## Rh13Cu3 (space group Amm2)
r2SCAN meta-GGA results
calculated density: 11.83 g/cm^3
formation energy with respect to competing phases: 50 meV/atom
energy of cohesion: 5.10 eV/atom
N(E$_F$): 1.25 per eV per atom